DFT results

Sc4ZnSnO (Cmcm)
functional: r²SCAN
absorption of a small sphere in water (400 to 700 nm): 20 μm²/μm³
absorption of a small sphere in water (700 to 1350 nm): 6.0 μm²/μm³

Y5GeBi4 (I4/m)
functional: r2SCAN+rVV10
absorption of a small sphere in water (400 to 700 nm): 13 μm²/μm³
absorption of a small sphere in water (700 to 1350 nm): 8.9 μm²/μm³

SrAu4Te (F-43m)
functional: r²SCAN
absorption of a small sphere in water (400 to 700 nm): 11 μm²/μm³
absorption of a small sphere in water (700 to 1350 nm): 2.6 μm²/μm³

Ca6AgAl (I4/mmm)
functional: r²SCAN
absorption of a small sphere in water (400 to 700 nm): 56 μm²/μm³
absorption of a small sphere in water (700 to 1350 nm): 4.8 μm²/μm³